Computed values

## NbWS4 [#8]
PBE+D3(BJ) results
cell volume: 213.0 Å³
number of atoms in the cell: 12

## Nb7Co6 μ phase
GGA-PBE results
cell volume (hexagonal axes, Z = 3): 557.4 Å³

## CsRbK4Cl6 [#12]
PET-OMat-S (machine-learned potential) results
cell volume: 844.8 Å³
number of atoms in the cell: 24

## ScPd5Sb [#123]
r²SCAN results
cell volume: 120.0 Å³
number of formula units Z: 1